Calculations on hexagonal MgSiN$_{2}$ (magnesium silicon nitride) [P-6m2] with r2SCAN meta-GGA yield a conventional cell volume of 52.14 Å³, a number of formula units Z of 1 and a volume per atom of 13.04 Å³.
With r2SCAN meta-GGA, we obtain for monoclinic Ag$_{3}$ZnF$_{6}$ [P2$_{1}$/c] a conventional cell volume of 271.0 Å³, a number of atoms in the cell of 20 and a volume per atom of 13.55 Å³.
Calculations on orthorhombic PtSi [Pnma] with PET-OMat-S (machine-learned potential) yield a conventional cell volume (8 atoms) of 122.5 Å³.
With r2SCAN meta-GGA, we obtain for tetragonal CrNbF$_{6}$ [I4/mmm] a conventional cell volume (Z = 2) of 273.2 Å³ and a volume per atom of 17.08 Å³.
Calculations on RuIr4 [R-3m] with HSE06 hybrid DFT yield a conventional cell volume (hexagonal axes) of 207.4 Å³ and a number of atoms in the cell of 15.
With PET-OMAD-S (machine-learned potential), we obtain for cubic Sr$_{6}$Si$_{2}$N [Fm-3m] a conventional cell volume (36 atoms) of 1057 Å³.
Calculations on orthorhombic TaW$_{3}$Si$_{8}$ [Pmmm] with DFT (PBEsol) yield a conventional cell volume (Z = 1) of 163.2 Å³.
With GFN1-xTB (tight binding), we obtain for cubic Cu$_{4}$ICl$_{3}$ [P-43m] a conventional cell volume (8 atoms) of 183.2 Å³.
Calculations on trigonal Ge$_{3}$Si [P3m1] with GFN1-xTB (tight binding) yield a conventional cell volume of 284.4 Å³ and a number of formula units Z of 3.
Calculations on monoclinic In$_{3}$Se$_{2}$ [C2/m] with HISS yield a conventional cell volume (10 atoms) of 270.1 Å³.
With r2SCAN+rVV10, we obtain for rhombohedral RbCmPo$_{2}$ [R-3m] a conventional cell volume (hexagonal axes, 12 atoms) of 486.5 Å³ and a volume per atom of 40.54 Å³.
Calculations on tetragonal TiTaPt$_{2}$ [P4/mmm] with r2SCAN meta-GGA yield a conventional cell volume of 63.00 Å³, a number of formula units Z of 1 and a volume per atom of 15.75 Å³.
Calculations on tetragonal Cd$_{2}$SeTe [P-4m2] with Stillinger-Weber (force field) yield a conventional cell volume of 122.9 Å³ and a number of atoms in the cell of 4.
Calculations on cubic CoCuAl$_{2}$ [Fm-3m] with EAM (force field) yield a conventional cell volume of 213.4 Å³ and a number of atoms in the cell of 16.
Calculations on monoclinic PtNi$_{3}$Ge$_{2}$Si$_{2}$ [Pm] with SevenNet-l3i5 (machine-learned potential) yield a conventional cell volume of 109.9 Å³ and a number of formula units Z of 1.
With r2SCAN+rVV10, we obtain for Li4Pd2Sn [P1] a conventional cell volume (Z = 2) of 215.9 Å³.
Calculations on monoclinic Ir$_{7}$NiGe$_{4}$ [C2/m] with SevenNet-l3i5 (machine-learned potential) yield a conventional cell volume of 348.1 Å³, a number of formula units Z of 2 and a volume per atom of 14.50 Å³.
With PBE+U, we obtain for monoclinic Ca$_{3}$FeGe$_{2}$O$_{8}$ [C2/c] a conventional cell volume of 739.2 Å³, a number of formula units Z of 4 and a volume per atom of 13.20 Å³.
Calculations on NbW2Mn4B4 [I4/mmm] with r2SCAN meta-GGA yield a conventional cell volume of 231.0 Å³ and a number of atoms in the cell of 22.
With PET-MAD-S 1.6 (machine-learned potential), we obtain for orthorhombic BeZn$_{3}$TeS$_{3}$ [Ima2] a conventional cell volume (Z = 4) of 649.2 Å³ and a volume per atom of 20.29 Å³.
Calculations on orthorhombic HfWO$_{5}$ [Pmc2$_{1}$] with DFT (PBEsol) yield a conventional cell volume of 239.4 Å³, a number of atoms in the cell of 14 and a volume per atom of 17.10 Å³.
Calculations on VFe4Co [P4/mmm] with r2SCAN meta-GGA yield a conventional cell volume of 71.10 Å³ and a number of atoms in the cell of 6.
Calculations on trigonal Al$_{2}$GaP$_{2}$As [P3m1] with MACE-MPA-0+D3(BJ) (machine-learned potential) yield a conventional cell volume (6 atoms) of 126.0 Å³ and a volume per atom of 21.00 Å³.
Calculations on monoclinic CdHg$_{3}$BeSTe$_{4}$ [Pm] with HSE06 hybrid DFT (remark: doubtful: the k-mesh, or the interpolation on it, may be too coarse) yield a conventional cell volume of 614.2 Å³, a number of formula units Z of 2 and a volume per atom of 30.71 Å³.